Computed values

## tetragonal cadmium oxide (#87)
PET-OMAD-S (machine-learned potential) results
unit cell volume (16 atoms): 306.9 Å³

## ceria (CeO2) (Fm-3m)
SCAN results
unit-cell volume (Z = 4): 160.5 Å³